orthorhombic NaBaLaSiO5 (space group Ima2) was studied in an estimate of Ce³⁺'s light (r2SCAN+U ΔSCF and a learned potential's force constants), where its estimated Stokes shift of the Ce³⁺ emission equals 0.56 eV and its estimated FWHM of each of the two Ce³⁺ emission bands at room temperature equals 304 meV.
CaHf(PO4)2 (space group C2/m) was studied in an estimate of Ce³⁺'s light (r2SCAN+U ΔSCF and a learned potential's force constants), where its estimated Stokes shift of the Ce³⁺ emission equals 0.14 eV and its estimated FWHM of each of the two Ce³⁺ emission bands at room temperature equals 154 meV.